Calculated properties

| formula | symmetry | case | method | remark | result | experiment |
|---|---|---|---|---|---|---|
| Na2AgSb | No. 63 | - | r2SCAN+rVV10 | - | phonon free energy F_ph(50 K) 20 meV atom⁻¹; phonon free energy F_ph(100 K) 13 meV atom⁻¹; phonon free energy F_ph(200 K) -14 meV atom⁻¹; phonon free energy F_ph(298 K) -53 meV atom⁻¹; phonon free energy F_ph(600 K) -217 meV atom⁻¹; phonon free energy F_ph(1000 K) -494 meV atom⁻¹ | - |
| Ag5Sb4 | No. 139 | - | DFT-r2SCAN | - | electron occupation of the 4d subshell per silver atom 9.8; mean energy of the filled silver 4d states measured from the Fermi level -5.03 eV; electron occupation of the 5s subshell per antimony atom 1.9; mean energy of the filled antimony 5s states measured from the Fermi level -9.07 eV; electron occupation of the 5p subshell per antimony atom 3.5; mean energy of the filled antimony 5p states measured from the Fermi level -3.12 eV | - |
| Ag2SnTeS2 | No. 36 | - | r2SCAN+rVV10 | - | E above hull 79 meV atom⁻¹; atomization energy per atom 3.30 eV/atom; D_calc 5.45 g cm⁻³; formation energy with SOC -0.218 eV/atom | - |
| Sc5RuNi2 | No. 140 | neutral nickel vacancy, 32-atom cell, μ_i = μ_i(pure element) | DFT-r2SCAN | - | defect formation energy 1.17 eV | - |
| Sr2BiMnS5 | Cmc21 | - | DFT-r2SCAN | may be too low, without LO-TO splitting | highest phonon frequency ω_max 369 cm-1 | - |
| LiPt2Cu3 | No. 47 | - | DFT-r2SCAN | - | calculated energy gap 0.00 eV | - |
| Sn6TaOF15 | No. 9 | - | r2SCAN shifted to the HSE06 gap | - | refractive index n_b at 589 nm 1.74; real part of the refractive index at 589 nm with the electric field 25° off the a axis 1.77; refractive index at 26° from [001] at a wavelength of 589 nm 1.83 | - |
| (10-10) Zr2Fe3Si surface | No. 194 | 8.5 Å thick layer | r2SCAN+rVV10 | - | calculated energy gap 0.00 eV | - |
| double perovskite Ca2InTaO6 | - | - | DFT-r2SCAN | - | elastic stiffness C11 261 GPa; elastic stiffness C12 121 GPa; elastic stiffness C13 101 GPa; elastic stiffness C22 298 GPa; elastic stiffness C23 105 GPa; elastic stiffness C33 273 GPa | - |
| KAgGaF6 | No. 5 | - | DFT-r2SCAN | - | principal EFG component V_zz at the Ga site 3.47 ×10²¹ V/m²; EFG asymmetry (Ga) 0.47; unsigned quadrupole coupling constant (QCC) of Ga 14.4 MHz; highest Ga NQR frequency 7.44 MHz | - |
| corundum-type Ti2O3 | No. 167 | - | DFT-r2SCAN | - | D_calc 4.63 g cm⁻³; energy relative to competing phases -21 meV atom⁻¹; atomization energy per atom 6.74 eV/atom; density of states at the Fermi level 0.22 per eV per atom | density = 4.53 g/cm³ (298 K), cohesive energy = 6.641 eV per atom (heats of formation) |
| EuUO4 | R-3m | - | DFT-r2SCAN | - | nearest-neighbour U–O distance 2.07 Å; nearest-neighbour Eu–O distance 2.44 Å | - |
| VNb2 | No. 139 | - | BEEF-vdW | - | minimum optical phonon frequency ω_min at the Γ point (imaginary modes negative) 168.9 cm-1 | - |
| ScMg5Au6 | No. 71 | - | DFT-r2SCAN | - | CIE 1976 lightness 91; CIELAB red-green coordinate a* -1; b* (CIELAB color) 4; CIELAB chroma C* 4 | - |
| Ba2Sr6Ir | No. 225 | - | DFT-r2SCAN | - | N_5d(E_F) of Ba in states/(eV·Ba atom) 1.18; N_4d(E_F) of Sr in states/(eV·Sr atom) 0.56; N_5d(E_F) of Ir in states/(eV·Ir atom) 0.095 | - |
| Ba2SrSi6O12N2 | P-3 | - | r2SCAN shifted to the HSE06 gap | - | direct absorption edge (α = 1 μm⁻¹) 7.12 eV; calculated absorption onset relative to the band gap 0.78 eV; direct absorption edge (α = 10 μm⁻¹) 8.03 eV; direct optical absorption coefficient α at λ = 589 nm 0.00 per μm; maximum theoretical PV efficiency for a 0.5-micrometer-thick absorber (direct absorption only) 0.0 % | - |